Simulation summary

| compound | symmetry | method | net magnetic moment [μB/formula unit] |
|---|---|---|---|
| Mn2Rh4GaGe | R-3m | r²SCAN | 9.19 |
| rubidium stannate (Rb2SnO3) | Cmcm | r2SCAN+rVV10 | 0.00 |